## triclinic CsAgCo2Cl8 (#1)
r2SCAN+U+rVV10 results
E above hull: 105 meV per atom
volumetric mass density: 3.40 g/cc